Computed values

Calculations on SrRuIn4 (#63) with r²SCAN yield a magnitude of CQ(Ru) of 37.0 MHz and a highest pure quadrupole resonance frequency of ruthenium of 10.7 MHz.

Calculations on NiRu2Ir3 (#12) with r²SCAN yield a magnitude of CQ(Ru) of 36.7 MHz and a highest pure quadrupole resonance frequency of ruthenium of 10.8 MHz.

With r2SCAN+rVV10, we obtain for Cs3Ca2I2Br5 (I4/mmm) a magnitude of CQ(I) of 103 MHz and a highest pure quadrupole resonance frequency of iodine of 30.8 MHz.

Calculations on CsNpBS4 (#11) with r²SCAN yield a magnitude of CQ(B) of 0.197 MHz and a highest pure quadrupole resonance frequency of boron of 0.108 MHz.

With r²SCAN, we obtain for Ba2Ag3GaAl4 (#115) a magnitude of CQ(Ga) of 19.1 MHz and a highest pure quadrupole resonance frequency of gallium of 9.57 MHz.

Calculations on TiNb14Al (#123) with r²SCAN yield a magnitude of CQ(Al) of 0.415 MHz and a highest pure quadrupole resonance frequency of aluminum of 0.125 MHz.

With r²SCAN, we obtain for CrHf3S6 (#148) a magnitude of CQ(S) of 4.35 MHz and a highest pure quadrupole resonance frequency of sulfur of 2.38 MHz.

With r²SCAN, we obtain for Ca2Rh4PdSb3 (#115) a magnitude of CQ(Pd) of 24.6 MHz and a highest pure quadrupole resonance frequency of palladium of 7.38 MHz.

With r²SCAN, we obtain for CaNi4Ga2 (#136) a magnitude of CQ(Ni) of 5.51 MHz, a highest pure quadrupole resonance frequency of nickel of 3.08 MHz, an electric field gradient Vzz at Ga of 9.72 ×10²¹ V/m², an EFG asymmetry parameter η at the Ga site of 0.20, a magnitude of CQ(Ga) of 40.2 MHz and a highest pure quadrupole resonance frequency of gallium of 20.2 MHz.

Calculations on V2CrIr2CuAl2 (P-4m2) with r²SCAN yield a magnitude of CQ(Cr) of 2.03 MHz, a highest pure quadrupole resonance frequency of chromium of 1.02 MHz, an electric field gradient Vzz at Cu of 0.02 ×10²¹ V/m², an electric field gradient Vzz at Al of -0.94 ×10²¹ V/m², an EFG asymmetry parameter η at the Al site of 0.67 and a magnitude of CQ(Al) of 3.33 MHz.

Calculations on TiPdSb (#189) with r²SCAN yield a magnitude of CQ(Pd) of 11.7 MHz and a highest pure quadrupole resonance frequency of palladium of 3.11 MHz.

Calculations on RbHg2BSe4 (I222) with r2SCAN+rVV10 yield a magnitude of CQ(B) of 0.148 MHz, a highest pure quadrupole resonance frequency of boron of 0.074 MHz, an electric field gradient Vzz at Se of -35.6 ×10²¹ V/m² and an EFG asymmetry parameter η at the Se site of 0.65.

Calculations on MgZnGe (#129) with r²SCAN yield a magnitude of CQ(Zn) of 3.82 MHz and a highest pure quadrupole resonance frequency of zinc of 1.14 MHz.

Calculations on SmTiO3Cl (#12) with r²SCAN yield a magnitude of CQ(Cl) of 1.98 MHz and a highest pure quadrupole resonance frequency of chlorine of 1.14 MHz.

Calculations on VNi2Rh (#59) with r²SCAN yield a magnitude of CQ(Ni) of 1.42 MHz, a highest pure quadrupole resonance frequency of nickel of 0.725 MHz, an electric field gradient Vzz at Rh of 6.94 ×10²¹ V/m² and an EFG asymmetry parameter η at the Rh site of 0.55.

With r²SCAN, we obtain for Ba2NiIrGa6 (#166) a magnitude of CQ(Ni) of 10.6 MHz, a highest pure quadrupole resonance frequency of nickel of 5.32 MHz, an electric field gradient Vzz at Ga of -12.6 ×10²¹ V/m², an EFG asymmetry parameter η at the Ga site of 0.12, a magnitude of CQ(Ga) of 52.2 MHz and a highest pure quadrupole resonance frequency of gallium of 26.2 MHz.